PBEsol0 predicts that Zn3SnTe4 (space group I-42m, No. 121) has a unit-cell volume (16 atoms) of 504.3 Å³. PBEsol gives La6Al2O (space group Fm-3m) a cell volume V of 978.2 Å³ and a number of formula units Z of 4. HSE06+D3 predicts that AlGa3Te3Se (space group Cm) has a unit cell volume of 472.1 Å³, a number of atoms in the cell of 16 and a volume per atom of 29.50 Å³. HSE06 predicts that CaS2O6 (space group R-3m) has a conventional cell volume (hexagonal axes, Z = 3) of 472.8 Å³. r2SCAN+rVV10 predicts that Ta3NbN6 (space group P63/mcm) has a volume of the unit cell of 239.8 Å³, a number of atoms in the cell of 20 and a volume per atom of 11.99 Å³. r2SCAN+rVV10 predicts that copper zinc silicon sulfide (space group P21/m, No. 11) has a volume of the conventional unit cell of 293.4 Å³ and a number of formula units Z of 2. PBEsol gives Cr4Ni (space group Fmmm, No. 69) a unit-cell volume (20 atoms) of 219.5 Å³. r2SCAN gives Zr3Al3N (space group Fd-3m) a unit cell volume of 1844 Å³ and a number of formula units Z of 16. PBE predicts that Co2Be7Si2 (space group R3m, No. 160) has a volume of the unit cell (hexagonal axes, 33 atoms) of 291.7 Å³ and a volume per atom of 8.840 Å³. TM gives TiPt2 (space group Immm) a cell volume of 90.34 Å³ and a number of formula units Z of 2. HSE06 predicts that AcSBr (space group P4/nmm) has a volume of the unit cell of 191.2 Å³, a number of atoms in the cell of 6 and a volume per atom of 31.87 Å³. SevenNet-0 (machine-learned potential) predicts that CsRbSe (space group F-43m) has a unit cell volume (Z = 4) of 581.6 Å³. PBEsol predicts that Cd4SeTe3 (space group P-4m2, No. 115) (remark: doubtful) has a cell volume of 261.2 Å³ and a number of formula units Z of 1. LDA gives Hf3Ru3BiP2 (space group P-6, No. 174) a unit cell volume (Z = 1) of 143.8 Å³. r2SCAN+rVV10 predicts that GeV2S7 (space group P1, No. 1) has a unit-cell volume of 1230 Å³ and a number of atoms in the cell of 60. PET-MAD-S 1.6 (machine-learned potential) predicts that In2Ga3BSb6 (space group Pmm2, No. 25) has a unit cell volume of 344.7 Å³, a number of formula units Z of 1 and a volume per atom of 28.73 Å³.